{"formula": "TiBa2S4", "sg": "Pnma, #62", "case": "free carriers (electrons)", "xc": "HSE06 + spin-orbit coupling", "largest ratio of power factor to scattering time at 600 K [×10¹⁰ W/(m K² s)]": 8.2}
{"formula": "GaSe2", "sg": "P-1, #2", "case": "free carriers (electrons)", "xc": "HSE06 + spin-orbit coupling", "largest ratio of power factor to scattering time at 300 K [×10¹⁰ W/(m K² s)]": 6.9, "largest ratio of power factor to scattering time at 600 K [×10¹⁰ W/(m K² s)]": 21, "largest ratio of power factor to scattering time at 900 K [×10¹⁰ W/(m K² s)]": 38}
{"formula": "InSeF", "sg": "C2/m, #12", "case": "free carriers (electrons)", "xc": "HSE06 + spin-orbit coupling", "largest ratio of power factor to scattering time at 300 K [×10¹⁰ W/(m K² s)]": 2.1, "largest ratio of power factor to scattering time at 600 K [×10¹⁰ W/(m K² s)]": 5.7, "largest ratio of power factor to scattering time at 900 K [×10¹⁰ W/(m K² s)]": 10}
{"formula": "PdDy2BaO5", "sg": "P4/mbm, #127", "case": "free carriers (electrons)", "xc": "r2SCAN + spin-orbit coupling", "largest ratio of power factor to scattering time at 300 K [×10¹⁰ W/(m K² s)]": 18, "largest ratio of power factor to scattering time at 600 K [×10¹⁰ W/(m K² s)]": 23, "largest ratio of power factor to scattering time at 900 K [×10¹⁰ W/(m K² s)]": 21}
{"formula": "CuAgSr2O4", "sg": "P4/mmm, #123", "case": "hole transport", "xc": "HSE06 + spin-orbit coupling", "largest ratio of power factor to scattering time at 300 K [×10¹⁰ W/(m K² s)]": 3.5, "largest ratio of power factor to scattering time at 600 K [×10¹⁰ W/(m K² s)]": 14, "largest ratio of power factor to scattering time at 900 K [×10¹⁰ W/(m K² s)]": 27}
{"formula": "Al2Ca3As4", "sg": "C2/c, #15", "case": "free carriers (electrons)", "xc": "HSE06 + spin-orbit coupling", "maximum PF/τ at 300 K with a Seebeck coefficient of at least 100 μV/K in magnitude [×10¹⁰ W/(m K² s)]": 6.6}
{"formula": "KNO3", "sg": "R3m", "case": "holes", "xc": "HSE06 + spin-orbit coupling", "largest ratio of power factor to scattering time at 300 K [×10¹⁰ W/(m K² s)]": 9.8, "largest ratio of power factor to scattering time at 600 K [×10¹⁰ W/(m K² s)]": 19, "largest ratio of power factor to scattering time at 900 K [×10¹⁰ W/(m K² s)]": 20}
{"formula": "tetradymite-type Sb2Te2Se", "case": "free carriers (electrons)", "xc": "r2SCAN + spin-orbit coupling", "remark": "The undoped crystal's own electrons and holes change the coefficient by 10 μV/K or more up to 10¹⁸ per cm³ at 300 K, up to 10¹⁹ at 600 K and up to 10¹⁹ at 900 K, and the second set's often at heavier doping and lower temperature too. Those values, of which some even have their sign reversed, hang on the gap, and on giving electrons and holes the same relaxation time. r2SCAN usually makes a gap too narrow. HSE06 gives these bands a gap of 0.03 eV", "maximum PF/τ at 300 K with a Seebeck coefficient of at least 100 μV/K in magnitude [×10¹⁰ W/(m K² s)]": 3.0}
{"formula": "AgLaBaTe2S", "sg": "Cmcm, #63", "case": "free carriers (electrons)", "xc": "r2SCAN + spin-orbit coupling", "largest ratio of power factor to scattering time at 300 K [×10¹⁰ W/(m K² s)]": 3.3, "largest ratio of power factor to scattering time at 600 K [×10¹⁰ W/(m K² s)]": 9.1, "largest ratio of power factor to scattering time at 900 K [×10¹⁰ W/(m K² s)]": 16}
{"formula": "ZnCu2Sr2O2S2", "sg": "I4/mmm, #139", "case": "hole transport", "xc": "HSE06 + spin-orbit coupling", "largest ratio of power factor to scattering time at 300 K [×10¹⁰ W/(m K² s)]": 13, "largest ratio of power factor to scattering time at 600 K [×10¹⁰ W/(m K² s)]": 34, "largest ratio of power factor to scattering time at 900 K [×10¹⁰ W/(m K² s)]": 54}
{"formula": "InAsSe3", "sg": "Cmc21", "case": "holes", "xc": "HSE06 + spin-orbit coupling", "largest ratio of power factor to scattering time at 300 K [×10¹⁰ W/(m K² s)]": 19, "largest ratio of power factor to scattering time at 600 K [×10¹⁰ W/(m K² s)]": 40, "largest ratio of power factor to scattering time at 900 K [×10¹⁰ W/(m K² s)]": 54}
{"formula": "AgBS2", "sg": "I-42d, #122", "case": "free carriers (electrons)", "xc": "HSE06 + spin-orbit coupling", "maximum PF/τ at 600 K with a Seebeck coefficient of at least 100 μV/K in magnitude [×10¹⁰ W/(m K² s)]": 6.9, "maximum PF/τ at 900 K with a Seebeck coefficient of at least 100 μV/K in magnitude [×10¹⁰ W/(m K² s)]": 14}
{"formula": "SiP2O7", "sg": "P21/c", "case": "electrons", "xc": "HSE06 + spin-orbit coupling", "largest ratio of power factor to scattering time at 300 K [×10¹⁰ W/(m K² s)]": 2.9, "largest ratio of power factor to scattering time at 600 K [×10¹⁰ W/(m K² s)]": 8.1, "largest ratio of power factor to scattering time at 900 K [×10¹⁰ W/(m K² s)]": 15}
{"formula": "VTaO5", "sg": "P4/n, #85", "case": "free carriers (electrons)", "xc": "r2SCAN + spin-orbit coupling", "largest ratio of power factor to scattering time at 300 K [×10¹⁰ W/(m K² s)]": 11, "largest ratio of power factor to scattering time at 600 K [×10¹⁰ W/(m K² s)]": 26, "largest ratio of power factor to scattering time at 900 K [×10¹⁰ W/(m K² s)]": 40}
{"formula": "PbB2O3F2", "sg": "P31m", "case": "electrons", "xc": "HSE06 + spin-orbit coupling", "largest ratio of power factor to scattering time at 300 K [×10¹⁰ W/(m K² s)]": 15, "largest ratio of power factor to scattering time at 600 K [×10¹⁰ W/(m K² s)]": 28, "largest ratio of power factor to scattering time at 900 K [×10¹⁰ W/(m K² s)]": 30}
{"formula": "Ti3O8Se", "sg": "P1, #1", "case": "free carriers (electrons)", "xc": "r2SCAN + spin-orbit coupling", "largest ratio of power factor to scattering time at 300 K [×10¹⁰ W/(m K² s)]": 7.0, "largest ratio of power factor to scattering time at 600 K [×10¹⁰ W/(m K² s)]": 14, "largest ratio of power factor to scattering time at 900 K [×10¹⁰ W/(m K² s)]": 16}
{"formula": "MgP2", "sg": "P43212, #96", "case": "hole transport", "xc": "r2SCAN + spin-orbit coupling", "largest ratio of power factor to scattering time at 300 K [×10¹⁰ W/(m K² s)]": 16, "largest ratio of power factor to scattering time at 600 K [×10¹⁰ W/(m K² s)]": 25, "largest ratio of power factor to scattering time at 900 K [×10¹⁰ W/(m K² s)]": 29}
{"formula": "Ba2Cu2HfS5", "sg": "C2/m", "case": "electrons", "xc": "r2SCAN + spin-orbit coupling", "remark": "The undoped crystal's own electrons and holes change the coefficient by 10 μV/K or more up to 10¹⁹ per cm³ at 600 K and up to 10¹⁹ at 900 K, and the second set's often at heavier doping and lower temperature too. Those values hang on the gap, and on giving electrons and holes the same relaxation time. r2SCAN usually makes a gap too narrow. HSE06 gives these bands a gap of 1.07 eV", "maximum PF/τ at 300 K with a Seebeck coefficient of at least 100 μV/K in magnitude [×10¹⁰ W/(m K² s)]": 5.1}
{"formula": "BaPtF", "sg": "R-3m", "case": "holes", "xc": "HSE06 + spin-orbit coupling", "largest ratio of power factor to scattering time at 300 K [×10¹⁰ W/(m K² s)]": 50, "largest ratio of power factor to scattering time at 600 K [×10¹⁰ W/(m K² s)]": 81, "largest ratio of power factor to scattering time at 900 K [×10¹⁰ W/(m K² s)]": 95}
{"formula": "BaCu2O4", "sg": "I41/a", "case": "holes", "xc": "r2SCAN + spin-orbit coupling", "remark": "The undoped crystal's own electrons and holes change the coefficient by 10 μV/K or more up to 10¹⁸ per cm³ at 600 K and up to 10²⁰ at 900 K, and the second set's often at heavier doping and lower temperature too. Those values hang on the gap, and on giving electrons and holes the same relaxation time. r2SCAN usually makes a gap too narrow. HSE06 gives these bands a gap of 2.22 eV; The holes are so heavy that they may hop rather than move in bands, which the calculation assumes", "largest ratio of power factor to scattering time at 300 K [×10¹⁰ W/(m K² s)]": 21, "largest ratio of power factor to scattering time at 600 K [×10¹⁰ W/(m K² s)]": 25, "largest ratio of power factor to scattering time at 900 K [×10¹⁰ W/(m K² s)]": 26}
{"formula": "CdSeO4·H2O", "sg": "P21/c, #14", "case": "hole transport", "xc": "r2SCAN + spin-orbit coupling", "largest ratio of power factor to scattering time at 300 K [×10¹⁰ W/(m K² s)]": 5.6, "largest ratio of power factor to scattering time at 600 K [×10¹⁰ W/(m K² s)]": 7.7, "largest ratio of power factor to scattering time at 900 K [×10¹⁰ W/(m K² s)]": 8.6}
{"formula": "ordered BaHf0.125Ti0.875O3", "sg": "I4mm, #107", "case": "free carriers (electrons)", "xc": "HSE06 + spin-orbit coupling", "largest ratio of power factor to scattering time at 300 K [×10¹⁰ W/(m K² s)]": 7.1, "largest ratio of power factor to scattering time at 600 K [×10¹⁰ W/(m K² s)]": 14, "largest ratio of power factor to scattering time at 900 K [×10¹⁰ W/(m K² s)]": 20}
{"formula": "Bi2ZnSr", "sg": "I4/mmm, #139", "case": "hole transport", "xc": "HSE06 + spin-orbit coupling", "largest ratio of power factor to scattering time at 300 K [×10¹⁰ W/(m K² s)]": 18, "largest ratio of power factor to scattering time at 600 K [×10¹⁰ W/(m K² s)]": 29, "largest ratio of power factor to scattering time at 900 K [×10¹⁰ W/(m K² s)]": 20}
{"formula": "SnAuAs", "sg": "C2, #5", "case": "free carriers (electrons)", "xc": "r2SCAN + spin-orbit coupling", "remark": "The undoped crystal's own electrons and holes change the coefficient by 10 μV/K or more up to 10¹⁹ per cm³ at 300 K, up to 10²⁰ at 600 K and up to 10²⁰ at 900 K, and the second set's often at heavier doping and lower temperature too. Those values hang on the gap, and on giving electrons and holes the same relaxation time. r2SCAN usually makes a gap too narrow. HSE06 gives these bands a gap of 0.14 eV", "largest ratio of power factor to scattering time at 300 K [×10¹⁰ W/(m K² s)]": 21, "largest ratio of power factor to scattering time at 600 K [×10¹⁰ W/(m K² s)]": 58, "largest ratio of power factor to scattering time at 900 K [×10¹⁰ W/(m K² s)]": 89}